First-principles data

Sr4Te3 in R-3m, at 0.5 GPa by HSE06 hybrid DFT -> cell volume per atom 40.5 Å^3/atom
RbAlS2 in Immm by r2SCAN meta-GGA -> cell volume per atom 28.9 Å^3/atom
silver niobium vanadium sulfide (Ag₁₅Nb₂V₃S₂₀) in P4̄2m by r²SCAN+rVV10 -> m*_DOS (electrons) 8.9 m_e, CB effective density of states at 300 K 6.6e+20 cm^-3, CB1–CB2 separation 0.00 eV, effective hole mass 0.95 m_e, density-of-states mass md* for holes 1.2 m_e, effective density of states in the valence band at 300 K 3.4e+19 cm^-3
Au3VTe4 in P-43m by r²SCAN+rVV10 -> formation energy from the elements -0.14 eV per atom
C₄H₅O₃F₃ in C2 by r²SCAN+rVV10 -> convex hull distance ΔE_hull 190 meV per atom, cohesive energy 4.57 eV per atom, calculated density 1.85 g/cm³
Ca2Sc5O9 in C2/m by r2SCAN meta-GGA -> incompressibility 165 GPa
K3ErCl6 in P21/c by r²SCAN+rVV10 -> incompressibility 20 GPa
potassium copper plutonium chloride (KCuPu₂Cl₈) in P1̄ by r²SCAN+rVV10 -> magnetic moment per atom 0.83 μ_B/atom
intermetallic Ta₂MoIr in Fm3̄m by r2SCAN meta-GGA -> ε″ (interband, 3 eV) 30, ε″ (interband, 5 eV) 14
intermetallic TaPd₅Pt₂ in Pbam by r2SCAN meta-GGA -> cell volume per atom 15.2 Å^3/atom
vanadium rhodium phosphide (VRhP) in P6̄2m by r2SCAN meta-GGA -> magnetic moment per atom 0.00 μ_B/atom
Y(SeO₃)F in P2₁/m, hole-type charge carriers by r²SCAN with spin–orbit coupling -> thermoelectric power at 300 K and a carrier density of 1e+18 cm⁻³ 675 uV/K, thermoelectric power at 300 K and a carrier density of 1e+19 cm⁻³ 477 uV/K, thermoelectric power at 300 K and a carrier density of 1e+20 cm⁻³ 281 uV/K, thermoelectric power at 300 K and a carrier density of 1e+21 cm⁻³ 108 uV/K